Sc4Co5Al [P4/mmm] was studied in DFT-r2SCAN, where its total moment μ_tot equals 0.00 μB per formula unit.